DFT results

La₆Ir₂PtAu₃ (space group C2/m, No. 12) by DFT (r2SCAN) => bulk modulus B 66 GPa
YMn₈Ga₄ (space group I4̄m2, No. 119) by DFT (r2SCAN) (remark: the magnetic order is undecided) => maximum local magnetic moment 3.59 μB, J_s 0.00 T, magnitude of the spin polarisation of the Fermi-level density of states 0.00 %, min(E_non-FM) − E_FM -164 meV per magnetic atom